Calculated properties

1. Sr6Pt2Au in P-31m: r2SCAN (remark: metallic, and in good metals electrons carry most of the heat) bulk-to-shear modulus ratio 2.24, P-wave velocity VP 2.90 km s⁻¹, S-wave velocity VS 1.53 km s⁻¹, vm 1.71 km s⁻¹, Debye characteristic temperature 151 K, minimum phonon thermal conductivity 0.29 W/mK